* Sn2InPd (P21/m): r²SCAN mean atomic volume 22.9 Å³/atom
* Ti3Zr4 (P63/m): r²SCAN G 19 GPa, E-modulus 53 GPa
* ordered In4.5Ga0.5Bi (P4/mmm): r²SCAN width of the photon-energy range with hyperbolic dispersion 0.00 eV, mean interband ε″ (800–2500 nm) 84
* Cu5InSi (P4/mmm): r²SCAN n(Cu 3d) per atom summed over filled states 9.7, centre of gravity of the occupied Cu 3d states with respect to the Fermi energy -3.40 eV, n(In 5s) per atom summed over filled states 1.3, centre of gravity of the occupied In 5s states with respect to the Fermi energy -6.48 eV, n(In 5p) per atom summed over filled states 2.9, centre of gravity of the occupied In 5p states with respect to the Fermi energy -3.51 eV